Computed values

Compound; Symmetry; Theory; Surface ionisation energy by HSE06 at the most stable face [eV]; Surface electron affinity by HSE06 [eV]
triclinic ordered Sb₂Se₂.₂₅S₀.₇₅(001) slab; P1̄, triclinic; HSE06, as a correction to r2SCAN+rVV10; 5.35; 3.90